First-principles data

Crystal; Space group; System; Theory; Polarization-dependent reflectance difference (555 nm) [points]
AlCrZr₁₂N₁₆; P4/mmm, #123; wavelength: 555, thickness: 200; PBEsol; 2
Mg₁₅Ti₂O₁₄NF₄; P2/m, #10; -; r2SCAN; 15